Calculated properties

When a (001)-cut slab of Ni$_8$Ga$_2$Sb (about 11 Å thick (on the ordered crystal's own axes), with Co for the outermost Ni) is calculated with HSE06, the density of states within about 0.2 eV of the Fermi level is 0.273 states/eV per atom, the spin polarisation near the Fermi level is 24.75 % and the largest spin moment on one atom is 2.012 μB.
When Ru2Pt [I4/mmm] is calculated with r2SCAN-L, the density of states within about 0.2 eV of the Fermi level is 0.900 states/eV per atom and the mean Fermi velocity is 5.331 10⁵ m/s.